intermetallic TaNbMo₂ (#35) / DFT (PBEsol) / Poisson's ratio (Hill): 0.338 / longitudinal wave velocity of the polycrystalline aggregate: 5.422 km s⁻¹ / shear sound speed (polycrystalline): 2.680 km s⁻¹ / Debye temperature Θ_D from the average sound velocity: 352.8 K
intermetallic CoIrIn₂ (#225) / DFT (PBEsol) / maximum atomic magnetic moment μ_max: 1.00 μ_B / saturation magnetization: 0.00 T / abs(P(E_F)): 0.0 % / E(lowest non-FM order) − E(FM): -42 meV per magnetic atom